- silica (SiO2) (space group R-3): r²SCAN density 1.86 g/cm³, energy above competing phases 16 meV/atom, cohesive energy 6.46 eV/atom [lab value: SiO2 (amorphous, quartz glass): density = 2210 kg/m³ (293 K); SiO2 (phase not stated): cohesive energy = 433 kcal/mol]
- chalcopyrite CdSnP2 (space group I-42d): r2SCAN+rVV10 density 4.82 g/cm³, energy above competing phases -31 meV/atom, cohesive energy 3.14 eV/atom [lab value: density = 4.85 g/cm³ (chalcopyrite, 298 K, X-ray)]
- lithium cuprate (Li2CuO2) (space group Immm): PBE density 3.61 g/cm³, energy above competing phases 13 meV/atom, cohesive energy 3.98 eV/atom [lab value: density = 3.68 g/cm³ (single crystal, X-ray diffraction)]
- intermetallic Mo2FeBe3 (space group P63/mmc): r²SCAN density 6.93 g/cm³, energy above competing phases 65 meV/atom, cohesive energy 4.74 eV/atom, states at Fermi level 0.40 per eV per atom